DFT results

crystal & space group & system & method & remark & calculated band gap Eg [eV] \\
\hline
HfSiSe & P4/nmm & (100) surface, 3.6 Å film & revPBE & doubtful: the gap is so narrow that the bands may be crossed or inverted & 0.05 \\